{"formula": "Al₂NdLaO₆", "sg": "R32, #155", "xc": "r²SCAN", "G-modulus [GPa]": 109, "E [GPa]": 277}
{"formula": "LaAcO2S", "sg": "P3m1", "xc": "r2SCAN+rVV10", "G-modulus [GPa]": 50, "E [GPa]": 130}
{"formula": "Al₃NiY₁₀", "sg": "P6₃/mmc, #194", "xc": "r²SCAN", "G-modulus [GPa]": 29.3, "E [GPa]": 74.4, "Poisson's ratio ν": 0.27, "calculated density [g/cm³]": 4.44, "hydrostatic bulk modulus [GPa]": 53.9, "elastic anisotropy (universal index)": 0.02}
{"formula": "Al₃Ta₅C", "sg": "P6₃/mcm, #193", "xc": "r²SCAN", "G-modulus [GPa]": 132, "E [GPa]": 323}